r²SCAN gives Sn₂Al₃CuY₃ in P6̄2m a cell volume of 196.3 Å³, a number of atoms in the cell of 9 and a volume per atom of 21.81 Å³.
PET-OMat-S+D3(BJ) (machine-learned potential) predicts that VHfO₄ in P2₁ has a cell volume of 124.8 Å³ and a number of formula units Z of 2.
HSE06+D3 gives SiAsH in Pnma a cell volume of 194.6 Å³ and a number of formula units Z of 4.
r²SCAN+rVV10 predicts that Ti₂HgN₂Cl₄ in P2₁/c has a cell volume (Z = 4) of 725.0 Å³.